At the r²SCAN + spin-orbit coupling level, holes in La2YSbO7 [Imma] shows a S (600 K, doping 1e+18 cm⁻³) of 655 uV/K, a S (600 K, doping 1e+19 cm⁻³) of 457 uV/K, a S (600 K, doping 1e+20 cm⁻³) of 263 uV/K and a S (600 K, doping 1e+21 cm⁻³) of 91 uV/K.
According to RS-DDH, CsKWO2F4 [Cm, monoclinic] has a computed electronic band gap of 6.76 eV.